Task: estimate the r2SCAN meta-GGA result for Mg3RhCu2In3 in P-62m, #189.
Answer: distance to the convex hull 80 meV atom⁻¹, cohesive energy Ec 3.03 eV/atom, density of states at the Fermi level 0.32 per eV per atom, unrenormalised electronic heat capacity coefficient 6.75 mJ/(mol K²) and mass density 6.67 g/cc

Task: estimate the DFT (PBEsol) result for WC-type NbN in P-6m2.
Answer: entropy at 298.15 K 28.02 J/(mol K)
Experimentally, NbN (phase not stated) has a standard entropy of 34.5 J/(mol K) (298 K).